Simulation summary

* Mn2AgAl3 (P4/mmm), neutral Al vacancy (next to 4 Al and 8 Mn), 24-atom cell: HSE06 density of states within about 0.4 eV of the Fermi level 0.297 states/eV per atom, spin polarisation near the Fermi level -18.33 %, net spin moment of the cell 27.35 μB, largest spin moment on one atom 3.677 μB